Computed values

the Bethe-Salpeter equation (on r²SCAN's bands) gives K<sub>2</sub>(NO<sub>3</sub>)(N<sub>3</sub>) (Pmn2<sub>1</sub>) a lowest singlet exciton binding energy from the Bethe–Salpeter equation of 3.595 eV, an E(S<sub>1</sub>) − E(T<sub>1</sub>) of 411.2 meV, a lowest bright exciton oscillator strength for optimally polarised light of 0.9 per nm³, a total oscillator strength per unit volume of the lowest-energy bright exciton of 0.30 per nm³, a splitting between the lowest singlet and the first non-dark singlet of 2019 meV and an energy of the first bright exciton relative to the lowest singlet exciton of 2073 meV.